{"formula": "CuMo2Rh", "sg": "I4/mmm, tetragonal", "xc": "optPBE-vdW", "electronic density of states near the Fermi level (within about 0.2 eV) [states/eV per atom]": 1.178, "mean Fermi speed [10⁵ m/s]": 3.216}
{"formula": "La3Pt2AgIn3", "sg": "P-62m", "xc": "r²SCAN", "electron occupation of the 5d subshell per lanthanum atom": 2.1, "occupied La 5d band center relative to the Fermi level [eV]": -2.41, "electron occupation of the 4f subshell per lanthanum atom": 0.2, "occupied La 4f band center relative to the Fermi level [eV]": -1.79, "electron occupation of the 5d subshell per platinum atom": 8.9, "occupied Pt 5d band center relative to the Fermi level [eV]": -3.19}
{"formula": "C6H2Br2N2O", "sg": "P212121, orthorhombic", "xc": "r2SCAN+D3(BJ)-ATM", "m_e* [m_0]": 4.25}
{"formula": "Hf6N5", "sg": "C2/m, monoclinic", "xc": "r²SCAN", "average QTAIM atomic volume of Hf [Å³]": 13.1, "average QTAIM atomic volume of N [Å³]": 12.0}
{"formula": "Ir2LaMg3RhY2", "sg": "Amm2, orthorhombic", "xc": "r²SCAN", "density of states at the Fermi level [per eV per atom]": 0.54}
{"formula": "BRh3", "sg": "Cmcm, orthorhombic", "xc": "r²SCAN", "ε_2^inter(3 eV)": 14, "ε_2^inter(5 eV)": 7.5}
{"formula": "K2SnS3", "sg": "P-1", "xc": "HSE06", "calculated smallest direct band-gap energy E_g,dir [eV]": 3.38, "calculated band gap in the presence of spin-orbit coupling [eV]": 3.38, "calculated E_g^dir (with SOC) [eV]": 3.38}
{"formula": "Mo3S2Se8W2", "case": "2D sheet", "xc": "HISS", "electron affinity χ [eV]": 3.82}
{"formula": "IrSn2Y(010)", "sg": "Cmcm, orthorhombic", "case": "slab: large", "xc": "RPBE", "ΔE_C (RPBE) [eV]": 3.33, "RPBE E_ad(CH3) [eV]": 0.80, "relative adsorption energy E_ad(C) − E_ad(CH3) at the RPBE level [eV]": 2.53}
{"formula": "Ca2Li3Se6U", "sg": "C2/m, monoclinic", "xc": "HSE06", "calculated smallest direct band-gap energy E_g,dir [eV]": 2.37}
{"formula": "Cd2Mg4STe5", "sg": "P3m1, trigonal", "xc": "HSE06", "heat of formation [eV/atom]": -0.81}
{"formula": "BaFPZn", "sg": "P4/nmm, tetragonal", "case": "free carriers (electrons)", "xc": "HSE06+SOC", "S at carrier concentration 1e+18 cm⁻³ and T = 300 K [μV K⁻¹]": -375, "S at carrier concentration 1e+19 cm⁻³ and T = 300 K [μV K⁻¹]": -189, "S at carrier concentration 1e+20 cm⁻³ and T = 300 K [μV K⁻¹]": -55}
{"formula": "EuSn2P2", "sg": "R-3m", "xc": "r2SCAN+rVV10", "magnetisation μ_0M [T]": 0.66, "electron spin polarisation at ε_F [%]": 78}
{"formula": "Ba5Sb4", "sg": "Cmce", "case": "C on Sb's site, site 8f at 0 0.11 0.61", "xc": "r2SCAN+rVV10 with HSE06 band edges", "unpaired-electron count n_unp at a net charge of 0": 1}
{"formula": "BaMn2O7Ti2", "sg": "Imm2, orthorhombic", "xc": "r2SCAN+U", "largest magnetic moment from the spin density integrated over an atomic sphere [μ_B]": 4.08, "average spin splitting in the highest 1 eV of occupied states [eV]": 0.011, "average spin splitting in the lowest 1 eV of unoccupied states [eV]": 0.012, "energy of the lowest competing magnetic order relative to the lowest altermagnetic order [meV per magnetic atom]": 0.2}
{"formula": "Ag3GeF7", "sg": "R3m", "case": "-3% uniaxial strain along [11-20]", "xc": "r²SCAN", "m_e* [m_0]": 0.47}
{"formula": "BaGaSrZn", "sg": "R3m, rhombohedral", "xc": "r2SCAN+rVV10", "incompressibility [GPa]": 18}
{"formula": "L-Mg2NF(001) with a rutile IrO2(110) overlayer", "xc": "r2SCAN+rVV10", "remark": "this method failed a lab check: work of separation", "interface separation energy [J/m²]": 1.77}
{"formula": "anti-Ruddlesden-Popper OP2Sr4", "case": "free carriers (electrons)", "xc": "HSE06+SOC", "(S²σ/τ)_max at T = 300 K [×10¹⁰ W/(m K² s)]": 2.7, "(S²σ/τ)_max at T = 600 K [×10¹⁰ W/(m K² s)]": 7.1, "(S²σ/τ)_max at T = 900 K [×10¹⁰ W/(m K² s)]": 12}
{"formula": "ReSe3TeW", "sg": "P3m1, trigonal", "xc": "optB86b-vdW", "electronic density of states near the Fermi level (within about 0.4 eV) [states/eV per atom]": 0.489, "spin polarization around the Fermi energy [%]": 3.76, "highest spin moment of any atom [μ_B]": 0.232}
{"formula": "Be4SeS3", "sg": "Amm2", "xc": "TM", "heat of formation [eV/atom]": -0.95}
{"formula": "PSc2Te2", "sg": "R-3m, rhombohedral", "xc": "r2SCAN+rVV10", "λ at the reflectance dip [nm]": 580, "reflectance at the dip minimum [%]": 26}
{"formula": "HO8Rb3Te2", "sg": "C2/m, monoclinic", "xc": "r²SCAN", "hull distance [meV atom⁻¹]": 57, "E_coh per atom [eV/atom]": 3.63, "ρ_calc [g/cc]": 4.03, "ΔH_f (incl. SOC) [eV/atom]": -1.345}
{"formula": "S3V", "sg": "P21/m, monoclinic", "case": "at 600 K", "xc": "r2SCAN+rVV10", "lattice heat conductivity [W m⁻¹ K⁻¹]": 3.7, "isotopically pure lattice thermal conductivity [W m⁻¹ K⁻¹]": 3.7, "lattice thermal conductivity at a grain size of 100 nm [W m⁻¹ K⁻¹]": 2.9, "lattice thermal diffusivity α_L [mm²/s]": 1.6, "constant-volume volumetric heat capacity ρc_v [MJ/(m³ K)]": 2.23, "C_v-weighted anharmonic phonon linewidth as % of frequency": 4.9}